{"formula": "AlCuAg2Te4", "sg": "I-4", "xc": "r2SCAN+rVV10", "remark": "metallic, and in good metals electrons carry most of the heat", "B/G": 11.1, "longitudinal wave velocity [km/s]": 3.18, "transverse sound velocity [km/s]": 0.90, "vm [km/s]": 1.03, "Debye temp. [K]": 100, "minimal lattice thermal conductivity (k_min) [W/mK]": 0.30}
{"formula": "C10H8O8Zn", "sg": "C2/c", "xc": "r2SCAN+rVV10", "B/G": 1.68, "longitudinal wave velocity [km/s]": 4.42, "transverse sound velocity [km/s]": 2.54, "vm [km/s]": 2.82, "Debye temp. [K]": 398, "minimal lattice thermal conductivity (k_min) [W/mK]": 1.2}
{"formula": "Ga2Zn9La3", "sg": "Immm", "xc": "DFT (r2SCAN)", "remark": "metallic, and in good metals electrons carry most of the heat", "B/G": 2.32, "longitudinal wave velocity [km/s]": 3.98, "transverse sound velocity [km/s]": 2.08, "vm [km/s]": 2.33, "Debye temp. [K]": 257, "minimal lattice thermal conductivity (k_min) [W/mK]": 0.62}
{"formula": "Mn5Sb", "sg": "Cmmm", "xc": "DFT (r2SCAN)", "remark": "metallic, and in good metals electrons carry most of the heat", "B/G": 1.31, "longitudinal wave velocity [km/s]": 4.40, "transverse sound velocity [km/s]": 2.71, "vm [km/s]": 2.99, "Debye temp. [K]": 355, "minimal lattice thermal conductivity (k_min) [W/mK]": 0.87}
{"formula": "ZnNi4Sc3", "sg": "R-3m", "xc": "DFT (r2SCAN)", "remark": "metallic, and in good metals electrons carry most of the heat", "B/G": 3.29, "longitudinal wave velocity [km/s]": 5.28, "transverse sound velocity [km/s]": 2.46, "vm [km/s]": 2.77, "Debye temp. [K]": 338, "minimal lattice thermal conductivity (k_min) [W/mK]": 0.95}
{"formula": "Sc6P3Se2S", "sg": "C2/m", "xc": "DFT (r2SCAN)", "remark": "metallic, and in good metals electrons carry most of the heat", "B/G": 1.44, "longitudinal wave velocity [km/s]": 6.81, "transverse sound velocity [km/s]": 4.09, "vm [km/s]": 4.52, "Debye temp. [K]": 503, "minimal lattice thermal conductivity (k_min) [W/mK]": 1.2}
{"formula": "AlNiTi2", "sg": "I4/mmm", "xc": "DFT (r2SCAN)", "remark": "metallic, and in good metals electrons carry most of the heat", "B/G": 2.02, "longitudinal wave velocity [km/s]": 6.60, "transverse sound velocity [km/s]": 3.60, "vm [km/s]": 4.02, "Debye temp. [K]": 490, "minimal lattice thermal conductivity (k_min) [W/mK]": 1.3}
{"formula": "La2ScHfPt2", "sg": "Ibam", "xc": "DFT (r2SCAN)", "remark": "metallic, and in good metals electrons carry most of the heat", "B/G": 4.06, "longitudinal wave velocity [km/s]": 3.41, "transverse sound velocity [km/s]": 1.47, "vm [km/s]": 1.66, "Debye temp. [K]": 169, "minimal lattice thermal conductivity (k_min) [W/mK]": 0.41}
{"formula": "La2Mg3Ag2", "sg": "C2/m", "xc": "DFT (r2SCAN)", "remark": "metallic, and in good metals electrons carry most of the heat", "B/G": 2.41, "longitudinal wave velocity [km/s]": 3.79, "transverse sound velocity [km/s]": 1.96, "vm [km/s]": 2.19, "Debye temp. [K]": 221, "minimal lattice thermal conductivity (k_min) [W/mK]": 0.49}
{"formula": "CoZnMgF6", "sg": "P-31c", "xc": "r2SCAN+U", "B/G": 2.32, "longitudinal wave velocity [km/s]": 6.16, "transverse sound velocity [km/s]": 3.23, "vm [km/s]": 3.61, "Debye temp. [K]": 481, "minimal lattice thermal conductivity (k_min) [W/mK]": 1.4}
{"formula": "Cu2Ge(PO4)2(OH)2·4H2O", "sg": "P21/c", "xc": "DFT (r2SCAN)", "B/G": 1.32, "longitudinal wave velocity [km/s]": 4.92, "transverse sound velocity [km/s]": 3.02, "vm [km/s]": 3.33, "Debye temp. [K]": 474, "minimal lattice thermal conductivity (k_min) [W/mK]": 1.4}
{"formula": "V2NiGe", "sg": "P21/m", "xc": "DFT (r2SCAN)", "remark": "metallic, and in good metals electrons carry most of the heat", "B/G": 1.92, "longitudinal wave velocity [km/s]": 6.04, "transverse sound velocity [km/s]": 3.35, "vm [km/s]": 3.73, "Debye temp. [K]": 476, "minimal lattice thermal conductivity (k_min) [W/mK]": 1.3}